Calculations on tetragonal Mg4AgCu [I422, no. 97] with PBEsol yield a unit-cell volume (12 atoms) of 227.3 Å³. With PBE, we obtain for cubic NiRu [Pm-3m, no. 221] a unit-cell volume of 24.82 Å³, a number of formula units Z of 1 and a volume per atom of 12.41 Å³. With r2SCAN, we obtain for trigonal In2PbHfO4 [P-3m1, no. 164] (remark: doubtful: it relaxed to a cell whose proportions differ from the given one's by over 8%) a unit-cell volume of 153.2 Å³ and a number of atoms in the cell of 8. With r²SCAN+rVV10, we obtain for triclinic CuZnI3 [P-1, no. 2] a unit-cell volume (10 atoms) of 329.1 Å³. Calculations on cubic ZrMoCo4 [F-43m, no. 216] with SevenNet-l3i5 (machine-learned potential) yield a unit-cell volume of 310.1 Å³ and a number of atoms in the cell of 24. Calculations on rhombohedral Cs3TeI [R3c, no. 161] with r2SCAN yield a unit-cell volume (hexagonal axes) of 2066 Å³, a number of formula units Z of 6 and a volume per atom of 68.86 Å³. With PET-OMat-S (machine-learned potential), we obtain for triclinic Cd2Zn2Hg2S5Te [P1, no. 1] a unit-cell volume (Z = 1) of 308.8 Å³. Calculations on cubic magnesium hexafluorostannate [Fm-3m, no. 225] with PET-MAD-S 1.6 (machine-learned potential) yield a unit-cell volume of 489.5 Å³ and a number of atoms in the cell of 32. With MACE-MPA-0 (machine-learned potential), we obtain for PFeNi2O6 [R3] a unit-cell volume (hexagonal axes, Z = 3) of 282.3 Å³. Calculations on rhombohedral Sc2Cl3Br3 [R3, no. 146] with LDA yield a unit-cell volume (hexagonal axes) of 618.2 Å³ and a number of formula units Z of 3. With PBEsol, we obtain for SbSe2 [C2/c] a unit-cell volume (Z = 8) of 662.5 Å³. Calculations on RbTi2(PO4)3 [R-3c] with HSE06 yield a unit-cell volume (hexagonal axes) of 1418 Å³ and a number of formula units Z of 6. Calculations on hafnium indium carbide MAX phase with r2SCAN yield a unit-cell volume of 140.6 Å³ and a number of atoms in the cell of 8. With PBEsol0, we obtain for tetragonal Ba2PoTe [P4/mmm, no. 123] a unit-cell volume (Z = 1) of 172.4 Å³ and a volume per atom of 43.11 Å³. Calculations on roterbärite (CuPdBiSe3) with r2SCAN yield a unit-cell volume (24 atoms) of 554.5 Å³ and a volume per atom of 23.11 Å³. With r²SCAN+U+rVV10, we obtain for spinel cobalt chromite a unit-cell volume (56 atoms) of 577.9 Å³. With r²SCAN+D4, we obtain for monoclinic YSeCl [P21/m, no. 11] a unit-cell volume of 179.0 Å³ and a number of formula units Z of 2. Calculations on Pt2NiGa [I4/mmm] with PBEsol yield a unit-cell volume of 108.3 Å³ and a number of atoms in the cell of 8. Calculations on tetragonal EuGdAlO4 [I4mm, no. 107] with r2SCAN yield a unit-cell volume of 166.6 Å³, a number of formula units Z of 2 and a volume per atom of 11.90 Å³. Calculations on β-lithium phosphate with r2SCAN yield a unit-cell volume of 153.3 Å³, a number of atoms in the cell of 16 and a volume per atom of 9.580 Å³. With r²SCAN+rVV10, we obtain for Ba2SnS4 [P21/c] a unit-cell volume (28 atoms) of 803.3 Å³ and a volume per atom of 28.69 Å³. Calculations on orthorhombic iodine monofluoride [Cmcm, no. 63] with optB88-vdW (remark: doubtful: it relaxed to a cell whose proportions differ from the given one's by over 8%) yield a unit-cell volume of 227.3 Å³ and a number of formula units Z of 4. With r²SCAN+rVV10, we obtain for orthorhombic KReN2 [Cmce, no. 64] a unit-cell volume of 581.8 Å³ and a number of formula units Z of 8. Calculations on tetragonal MgCdPb2P4 [I-4, no. 82] with r2SCAN yield a unit-cell volume of 428.2 Å³ and a number of atoms in the cell of 16. Calculations on tetragonal La2Pd3Ga4Sn [P-4m2, no. 115] with r2SCAN yield a unit-cell volume (Z = 1) of 204.4 Å³ and a volume per atom of 20.44 Å³. With r²SCAN+D3(BJ)+SOC, we obtain for monoclinic Rb2MgThSe4 [P2/m, no. 10] a unit-cell volume of 241.4 Å³ and a number of atoms in the cell of 8. Calculations on BiSbSTeSe [Cm] with BEEF-vdW yield a unit-cell volume of 630.1 Å³, a number of formula units Z of 4 and a volume per atom of 31.51 Å³. With r2SCAN, we obtain for monoclinic Cu2AsS3 [Cc, no. 9] a unit-cell volume (24 atoms) of 449.0 Å³. Calculations on hexagonal Ta2RhGa3 [P63/mmc, no. 194] with r2SCAN yield a unit-cell volume (Z = 2) of 180.8 Å³. Calculations on CoGaGe [F-43m] with LDA yield a unit-cell volume (Z = 4) of 169.3 Å³. Calculations on tetragonal ThZnAsN [P4/nmm, no. 129] with r²SCAN+D4 yield a unit-cell volume of 149.4 Å³ and a number of formula units Z of 2. Calculations on cubic ZnCdMn4S8 [F-43m, no. 216] with PBE yield a unit-cell volume of 984.3 Å³ and a number of atoms in the cell of 56.